crystal	space group	theory	result
SnGe6Si	R3m, rhombohedral	PBEsol	unit cell volume (hexagonal axes) 573.7 Å³; number of formula units Z 3
RaBa23Bi15O61(NO3)	R3m, rhombohedral	r2SCAN	unit cell volume (hexagonal axes, 312 atoms) 5725 Å³; volume per atom 18.35 Å³
SrTiO3	R-3c, rhombohedral	AM05	unit cell volume (hexagonal axes, Z = 6) 355.7 Å³
Ra2Rh3O8	P-1, triclinic	r2SCAN	unit cell volume (Z = 1) 199.2 Å³